{"formula": "MgHgZn2Te4", "sg": "P3m1", "case": "-2% biaxial strain in the (0001) plane", "xc": "PBE0", "calculated lowest direct band-gap energy E_dir [eV]": 1.949, "energy difference ΔE with respect to the unstrained lattice [meV atom⁻¹]": 6.769, "mean in-plane stress σ∥ (positive = tensile) [GPa]": -1.750}